formula  symmetry  theory  result
ULi3O4  I4/mmm  DFT-PBEsol  volume of the unit cell 165.3 Å³; number of atoms in the cell 16
RuZrTi2N4  P-6m2  PET-MAD-S 1.6 (machine-learned potential)  unit cell volume (8 atoms) 83.46 Å³
Bi2La8SbAs3Te2  P-1  PET-OMat-S (machine-learned potential)  conventional cell volume 532.1 Å³; number of formula units Z 1
Zr2CN  R3m  PET-OMat-S (machine-learned potential)  cell volume V (hexagonal axes, 12 atoms) 190.7 Å³
HgIn2SnBr4  C2/m  r2SCAN+rVV10  cell volume 499.0 Å³; number of formula units Z 2
Sr6MgAl  I4/mmm  DFT-r2SCAN  volume of the conventional unit cell (Z = 2) 714.1 Å³
Ni4ScP2  P42/mnm  DFT-PBEsol  cell volume 165.9 Å³; number of formula units Z 2
Pd2LiF5  C2221  DFT-r2SCAN  unit cell volume (Z = 4) 393.3 Å³
Co2Fe8Ge  C2/m  DFT-r2SCAN  unit cell volume (Z = 2) 259.2 Å³
RuAg2Br6  R-3  optPBE-vdW  volume of the unit cell (hexagonal axes, 27 atoms) 748.6 Å³; volume per atom 27.73 Å³
ZnHg3Ge2Te8  C2  PET-OMAD-S (machine-learned potential)  unit cell volume 868.3 Å³; number of formula units Z 2
InCoNi  P63/mmc  PET-OMat-S (machine-learned potential)  unit cell volume 84.14 Å³; number of atoms in the cell 6
AlIn2P2Sb  I-4m2  PET-MAD-S 1.6 (machine-learned potential)  unit cell volume 318.0 Å³; number of atoms in the cell 12
LaRbO2  R-3m  DFT-HSE06  conventional cell volume (hexagonal axes) 236.9 Å³; number of formula units Z 3
BaHf(BO3)2  C2/c  DFT-PBE  volume of the conventional unit cell 490.4 Å³; number of atoms in the cell 40; volume per atom 12.26 Å³
Co4MnTi3  Im-3m  DFT-r2SCAN  volume of the unit cell (Z = 2) 206.0 Å³; volume per atom 12.87 Å³
TaHfSi  P4/nmm  PET-MAD-S 1.6 (machine-learned potential)  unit cell volume 105.9 Å³; number of formula units Z 2
NbBiPb2O6  R3  r2SCAN+rVV10  cell volume (hexagonal axes) 470.0 Å³; number of atoms in the cell 30
NbC  Immm  PET-OMat-S (machine-learned potential)  unit cell volume (4 atoms) 45.70 Å³; volume per atom 11.43 Å³
antiperovskite SnYb3O  -  r2SCAN+rVV10  unit cell volume 105.9 Å³; number of formula units Z 1
PtPdSr2Sb2  Pc  DFT-r2SCAN  volume of the unit cell (Z = 2) 323.2 Å³; volume per atom 26.93 Å³
B2 AgSc  -  DFT-PBE  unit cell volume (Z = 1) 40.72 Å³
NiAuZn10  Imm2  DFT-PBEsol  unit cell volume 326.7 Å³; number of atoms in the cell 24
TiSnSb  Fddd  DFT-PBE  cell volume (48 atoms) 1061 Å³